First-principles data

cubic RbCsS (space group #216) by DFT-r2SCAN -> lowest zone-center optical phonon frequency (negative if imaginary) 70.38 cm⁻¹, average κ_L at 300 K 1.308 W/(m·K), lattice thermal conductivity (κ_xx + κ_yy + κ_zz)/3 at 300 K with one isotope per element 1.310 W/(m·K)
SrCu2SiSSe3 (space group P1) by MACE-MPA-0 (machine-learned potential) -> lowest zone-center optical phonon frequency (negative if imaginary) 42.02 cm⁻¹
ZrTiGe2O8 (space group Immm), at 5 GPa by PET-OMat-S (machine-learned potential) -> lowest zone-center optical phonon frequency (negative if imaginary) 18.98 cm⁻¹
orthorhombic strontium trisulfide (space group #41), same cell size and shape as BaS3 by PET-OMat-S+D3(BJ) (machine-learned potential) -> lowest zone-center optical phonon frequency (negative if imaginary) 40.22 cm⁻¹